According to r2SCAN+rVV10, Ba2AgN (R3m) has a calculated Eg (nonpolar reference) of 0.25 eV.